Computed values

According to r2SCAN, TiCo3H (Pm-3m) has an ε2 at 3 eV excluding the intraband (Drude) term of 27 and an ε2 at 5 eV excluding the intraband (Drude) term of 6.2.
At the r2SCAN level, Nb5N6 (P63/mcm) (at 300 K) (remark: metallic, and in good metals electrons carry most of the heat; the lattice part leaves out scattering by electrons, so may be too high) shows a carrier thermal conductivity at 300 K according to the Wiedemann–Franz law of 4.7 W m-1 K-1, a phonon thermal conductivity along the a axis of 14 W m-1 K-1, a κL along b of 14 W m-1 K-1 and a κL along c of 12 W m-1 K-1.
According to r2SCAN, SrCaAl4 (F-43m) has a Vzz(Sr) of 0.00 ×10²¹ V/m², a Vzz(Ca) of 0.00 ×10²¹ V/m², a Vzz(Al) of 0.87 ×10²¹ V/m², an electric field gradient asymmetry η at the aluminum nucleus of 0.00, an absolute value of the nuclear quadrupole coupling constant of aluminum of 3.09 MHz and a highest ν_NQR(Al) of 0.928 MHz.
At the r2SCAN level, Ca3(BO3)As (P63/mmc) (at 600 K) shows a third-order anharmonic force in classically sampled thermal configurations as a percent of the harmonic force of 20, a four-phonon scattering as a percentage of all scattering of heat-carrying phonons of 18 and a tunnelling contribution as a percentage of thermal conductivity of 23.
At the HSE06 level, NbTe2 (Fmm2) shows a largest magnitude of the magnetisation integrated over one Nb-centred atomic sphere of 0.69 Bohr magnetons.
At the r2SCAN level, Li4SeO5 (C2/c) (at 600 K) shows a third-order anharmonic force in classically sampled thermal configurations as a percent of the harmonic force of 22, a four-phonon scattering as a percentage of all scattering of heat-carrying phonons of 14 and a tunnelling contribution as a percentage of thermal conductivity of 20.
At the r2SCAN level, LiScTi2O6 (Pmc21) shows a theoretical VBM–CBM gap of 3.67 eV.
At the HSE06 level, tetragonal TlInSe2 (I4/mcm) (on the r2SCAN+rVV10 structure) shows a theoretical VBM–CBM gap of 1.11 eV. In experiments on TlInSe2 (I4/mcm), the band gap is 1.21 eV (single crystal, indirect).
At the r2SCAN level, Y2Fe2CSn2 (C2/m) shows a near-Fermi-level density of states (DOS, window half-width ≈ 0.2 eV) of 0.557 states/eV per atom, a G_VRH of 49.82 GPa, a polycrystalline Young's modulus (Hill) of 128.4 GPa, a ν (Hill average) of 0.289, a polycrystalline P-wave velocity of 4.937 km/s and a S-wave velocity of the polycrystalline material of 2.689 km/s.
At the r2SCAN+rVV10 with HSE06 band edges level, lithium replacing cadmium (LiCd) in HgCdTeSe (R3m) (in the growth that favours it most) shows a defect formation energy at the valence band maximum (q = 0) of 0.35 eV and a defect formation energy at the valence band maximum (q = -1) of 0.38 eV.
According to r2SCAN, CrB4 (Pnnm) has a CIELAB lightness L* of 72, a CIELAB a* (+ red, − green) of 3, a colour coordinate b* of -5 and a C*ab of 6.
At the r2SCAN level, Y2CSe (R-3m) shows a bulk modulus of 103 GPa.
According to r2SCAN, Y4AgZn3 (R-3m) has an interband ε2 averaged over 800–2500 nm of 18.
At the DD-r2SCANH with spin-orbit coupling level, Zn2OS (I-42d) shows a DD-r2SCANH minimum direct gap minus fundamental gap of 0.00 eV.
According to r2SCAN, Sc2Rh5GeB2 (P4/mbm) has an ε′(633 nm) of 7.0 and an imaginary permittivity ε″ at 633 nm of 19.
At the r2SCAN level, SrMg2AuSi (I4mm) shows an absolute value of the nuclear quadrupole coupling constant of magnesium of 1.43 MHz, a highest ν_NQR(Mg) of 0.381 MHz, a Vzz(Si) of 2.06 ×10²¹ V/m² and an electric field gradient asymmetry η at the silicon nucleus of 0.00.
At the r2SCAN+rVV10 level, C2H3N5O2 (P21/c) shows a me* along b of 3.1 m₀.
According to r2SCAN+rVV10, SnSbSe (P3m1) has a V/N of 28.8 Å3/atom.
At the r2SCAN level, NiV2S4 (Fd-3m) shows an electric field gradient asymmetry η at the sulfur nucleus of 0.00, an absolute value of the nuclear quadrupole coupling constant of sulfur of 2.98 MHz and a highest ν_NQR(S) of 1.49 MHz.
According to r2SCAN, TiAlSi (Cmcm) has an average Bader volume per Ti atom of 10.8 Å3, an average Bader volume per Al atom of 15.0 Å3 and an average Bader volume per Si atom of 18.9 Å3.
At the r2SCAN level, Sc2MgAg2Au2In (P-4m2) shows a C11 of 162 GPa, a C12 of 47.3 GPa, a C13 of 91.2 GPa, a C33 of 117 GPa, a C44 of 56.9 GPa and a C66 of 14.9 GPa.
According to r2SCAN+rVV10, Rb6MgS4 (P63mc) (at 300 K) has a lattice heat conductivity of 0.92 W m-1 K-1, an isotopically pure lattice thermal conductivity of 0.92 W m-1 K-1, a lattice thermal conductivity κL for 100 nm grains of 0.66 W m-1 K-1, a lattice thermal diffusivity of 0.76 mm²/s, a volumetric heat capacity at constant volume of 1.21 MJ/(m³ K) and a heat-capacity-weighted relative anharmonic linewidth (% of phonon frequency) of 3.8.
According to r2SCAN+rVV10, alpha-RbN3 (I4/mcm) has a theoretical VBM–CBM gap of 4.73 eV.
At the r2SCAN level, Co4AuSe8 (F-43m) shows a Vzz(Co) of -0.35 ×10²¹ V/m², an electric field gradient asymmetry η at the cobalt nucleus of 0.00, an absolute value of the nuclear quadrupole coupling constant of cobalt of 3.51 MHz, a highest ν_NQR(Co) of 0.753 MHz and a Vzz(Au) of 0.00 ×10²¹ V/m².